Calculated properties

crystal & symmetry & functional & n (E ⊥ c) & n$_{c}$ \\
\hline
BaNiTeO$_6$ & P312 & r2SCAN and r2SCAN+U & 2.313 & 1.861 \\
trigonal Ga$_{3}$Ge$_{2}$O$_{14}$Sr$_{3}$Ta & P321 & r²SCAN & 1.815 & 1.877 \\